At the HSE03 level, the Sn-Cu-In compound Sn2CuIn in P4/mmm (fixed Ag2CuIn cell) shows a calculated band gap of 0.00 eV.
At the r2SCAN+rVV10 and r2SCAN level, CaSn3S4 (calcium tin sulfide) in Pm (remark: signs depend on the cell's orientation) shows a piezoelectric coefficient e11 of -0.87 C m⁻², a piezoelectric coefficient e12 of 0.07 C m⁻², a piezoelectric coefficient e13 of 0.08 C m⁻², a piezoelectric coefficient e15 of -0.57 C m⁻², a piezoelectric coefficient e24 of -0.66 C m⁻² and a piezoelectric coefficient e26 of -0.34 C m⁻².
According to r²SCAN, the Nb-Mn-Fe-Sn compound NbMnFeSn in F-43m has a d(log moment)/d(log volume) of 1.31 and a bulk modulus B of 134 GPa.
At the r²SCAN level, YPd2Sn2 in I4/mmm shows a DOS(EF) of 0.49 per eV per atom.
According to r2SCAN+rVV10 shifted to the HSE06 gap, Cs2SnSe2S in C2/m has a photon energy at which the direct absorption coefficient reaches 1 μm⁻¹ of 3.20 eV, a calculated absorption threshold measured from the band-gap energy of 0.20 eV, a photon energy at which the direct absorption coefficient reaches 10 μm⁻¹ of 3.54 eV, a linear absorption coefficient (direct transitions, 589 nm) of 0.00 per μm and an ideal solar cell efficiency η (thickness L = 0.5 μm, direct absorption) of 2.7 %.
At the MACE-MPA-0 (machine-learned potential) level, CaScCuSe3 in P21/m (remark: without LO-TO splitting) shows a highest phonon wavenumber at q = 0 (without LO–TO splitting) of 240 cm^-1.
Measurements on CeIr2 (Fd-3m) find a = 7.571 Å (C15 Cu2Mg type). At the PBE level, CeIr2 in Fd-3m shows a lattice parameter along the a axis of 7.623 angstrom.
At the r²SCAN level, a neutral Li vacancy (VLi) in KLiWO4·H2O in Pbca (Li-rich chemical potentials) shows a formation energy E_f of 6.05 eV.